{"compound": "LiCu5F12", "space_group": "Cmmm", "method": "r2SCAN", "electric field gradient Vzz at Li [×10²¹ V/m²]": 0.06, "EFG asymmetry parameter η at the Li site": 0.50, "magnitude of CQ(Li) [MHz]": 0.062, "Li NQR frequency ν_NQR (highest line) [MHz]": 0.032}
{"compound": "NbWS3Se", "space_group": "P3m1", "method": "GFN1-xTB (tight binding)", "remark": "doubtful: it relaxed to a cell whose proportions differ from the given one's by over 8%", "mean density of states in a window of roughly ±0.4 eV centred on EF [states/eV per atom]": 0.538}
{"compound": "C12H12CdCl2N4", "space_group": "P-1", "method": "r2SCAN+rVV10 shifted to the HSE06 gap", "long-wavelength limit of the optical refractive index n∞": 1.80, "high-frequency dielectric constant ε∞": 3.24, "n(589 nm)": 1.84, "long-wavelength Δn": 0.326, "optical birefringence at 589 nm": 0.367, "Abbe number Vd": 26}
{"compound": "Pt2S3Tl", "space_group": "P-3m1", "method": "r2SCAN", "C11 [GPa]": 116, "C12 [GPa]": 38.8, "C13 [GPa]": 19.5, "C33 [GPa]": 25.4, "C44 [GPa]": 12.9, "C14 [GPa]": 5.3}
{"compound": "Ge4Sb2Te7 (GST-427)", "space_group": "R-3m", "method": "r2SCAN+rVV10", "remark": "with spin-orbit coupling", "formation energy ΔEcp relative to the most competing phases [meV per atom]": 31}
{"compound": "ordered Cd0.25Zn0.75S", "space_group": "P-43m", "system": "chromium-for-zinc substitution", "method": "r2SCAN with HSE06 band edges", "remark": "further charges may be stable", "trap level Et − Ev (2+/+) [eV]": 0.19, "trap depth Ec − Et (2+/+) [eV]": 2.75, "trap level Et − Ev (+/0) [eV]": 1.15, "trap depth Ec − Et (+/0) [eV]": 1.79, "trap level Et − Ev (0/-) [eV]": 2.58, "trap depth Ec − Et (0/-) [eV]": 0.36}
{"compound": "MnRu3Sc2", "space_group": "P6_3/mmc", "method": "r2SCAN", "worst-axis resistivity scaling figure of merit ρ0 × λ [×10⁻¹⁶ Ω m²]": 16.4}
{"compound": "Y2Cu2Ga", "space_group": "Cmmm", "method": "HSE06", "volume [Å^3/atom]": 20}
{"compound": "GeK2O4Pb", "space_group": "Pmn2_1", "method": "r2SCAN", "conduction-band effective mass along a [mₑ]": 0.66, "electron effective mass along b [mₑ]": 0.79, "electron effective mass me* along the c direction [mₑ]": 0.98}
{"compound": "BaCaMg6", "space_group": "Amm2", "method": "r2SCAN", "ωp [eV]": 3.23, "rms electron group velocity at EF [×10⁵ m/s]": 4.32, "product of electrical resistivity ρ and carrier mean free path λ [×10⁻¹⁶ Ω m²]": 22.9, "ωp,min [eV]": 3.19, "highest plasma frequency ωp in any direction [eV]": 3.26, "ρλ product along the best axis [×10⁻¹⁶ Ω m²]": 22.5}
{"compound": "AuKSe3U", "space_group": "Cmcm", "method": "r2SCAN+rVV10", "formation enthalpy [eV per atom]": -1.2}
{"compound": "Al2Au2Ba", "space_group": "C2/c", "method": "r2SCAN", "formation enthalpy [eV per atom]": -0.7}
{"compound": "AgCo4Se8", "space_group": "F-43m", "method": "r2SCAN", "real dielectric function ε1(633 nm)": 4.9, "imaginary dielectric function ε2(633 nm)": 13}
{"compound": "Br2ClNaPb", "space_group": "Cmcm", "method": "r2SCAN + SOC", "spin splitting of the valence band [meV]": 0.00, "k-linear spin-splitting coefficient of the valence band [eV Å]": 0.00, "spin splitting ΔCB [meV]": 0.00, "spin-splitting parameter α of the conduction band [eV Å]": 0.00}
{"compound": "ordered Lu2P0.5As0.5Bi", "space_group": "P2/m", "method": "r2SCAN+SOC", "mean density of states in a window of roughly ±0.2 eV centred on EF [states/eV per atom]": 0.175}
{"compound": "C5H7Cl2N5", "space_group": "Pnma", "method": "r2SCAN+rVV10", "formation enthalpy [eV per atom]": -0.3}
{"compound": "Ca4ZnSi7", "space_group": "P-6m2", "system": "spin-orbit: if heavy", "method": "r2SCAN", "r2SCAN logarithmically averaged phonon energy ħω_log, with the spin-orbit coupling correction if any [meV]": 12.5, "defect-free London length λL calculated with r2SCAN, including the spin-orbit correction if any [nm]": 71, "clean-limit coherence length (r2SCAN, with any SOC correction) [nm]": 24, "spread of the SC gap Δ(k) over the FS (r2SCAN, incl. any SOC correction) [%]": 56, "r2SCAN λ⟨ω²⟩ with spin-orbit correction where applied [meV²]": 509}
{"compound": "ordered In0.5Ga0.5S", "space_group": "Pmn2_1", "method": "HSE06", "theoretical minimum direct energy gap [eV]": 2.648}
{"compound": "Rb2AgCdF6", "space_group": "I4/mmm", "method": "r2SCAN", "number of 2p electrons per fluorine atom in filled states": 5.8, "centroid of the occupied F 2p PDOS (E_VBM = 0) [eV]": -3.16}
{"compound": "Fe5Ta", "space_group": "F-43m", "method": "r2SCAN", "C11 [GPa]": 301, "C12 [GPa]": 122, "C44 [GPa]": 117}
{"compound": "Zr6RhN", "space_group": "P-1", "method": "r2SCAN", "avg. Bader vol. (Zr) [Å^3]": 19.0, "avg. Bader vol. (Rh) [Å^3]": 29.6, "avg. Bader vol. (N) [Å^3]": 11.9}
{"compound": "Ag2ScZn6", "space_group": "Immm", "method": "r2SCAN", "imaginary part of the dielectric constant due to interband transitions at 0.5 eV": 120, "imaginary part of the dielectric constant due to interband transitions at 0.75 eV": 57, "imaginary part of the dielectric constant due to interband transitions at 1 eV": 47, "imaginary part of the dielectric constant due to interband transitions at 1.25 eV": 37, "imaginary part of the dielectric constant due to interband transitions at 1.5 eV": 28, "imaginary part of the dielectric constant due to interband transitions at 2 eV": 21}
{"compound": "La5N6Ta", "space_group": "C2/m", "method": "r2SCAN", "R at λ = 450 nm [%]": 26, "R at λ = 550 nm [%]": 22, "R at λ = 633 nm [%]": 19, "R at λ = 650 nm [%]": 19}
{"compound": "AlCd2CuTe4", "space_group": "I-42m", "method": "PBEsol", "formation enthalpy [eV per atom]": -0.3}
{"compound": "BaGaPt", "space_group": "P4/nmm", "system": "(100) slab, 4.6 Å thick film", "method": "HSE06", "remark": "doubtful: it includes the strain energy of another functional's geometry", "surface energy γ [J/m2]": 0.5}
{"compound": "monolayer SnSe on 1T-TaSe2", "method": "r2SCAN+rVV10 with HSE06 band edges", "remark": "this method failed a lab check: a barrier's change between two contacts, against spectra", "n-type barrier height [eV]": 1.45, "p-type barrier height [eV]": 0.095}
{"compound": "LaPtCuAl2", "space_group": "P4/nmm", "method": "r2SCAN", "density [g/cm³]": 7.81}
{"compound": "AuCoNSr2", "space_group": "P4/mmm", "method": "r2SCAN + SOC", "local orbital moment on Co for spin quantisation along the c axis [μB]": 0.044, "μ_orb of Co (spins ∥ a) [μB]": 0.057}
{"compound": "ordered K0.5Li0.5TlCl4", "space_group": "I-4", "method": "r2SCAN+rVV10", "mh* (ab plane) [mₑ]": 4.0}
{"compound": "Al2Ge2Sr3", "space_group": "Immm", "system": "(011) slab, top layer half a plane of Sr, then Sr and Ge", "method": "r2SCAN", "direction-averaged surface stress (tensile positive) [N/m]": 0.4}
{"compound": "Al3Ba2FO6", "space_group": "P-1", "method": "r2SCAN", "avg. Bader vol. (Ba) [Å^3]": 24.5, "avg. Bader vol. (Al) [Å^3]": 3.6, "avg. Bader vol. (O) [Å^3]": 18.1, "avg. Bader vol. (F) [Å^3]": 15.1}
{"compound": "Be3Ni5", "space_group": "P4/mmm", "system": "(104) slab", "method": "the study of adsorption in HSE06 (starting from r2SCAN's structures)", "HSE06 adsorption energy of H [eV]": -0.86}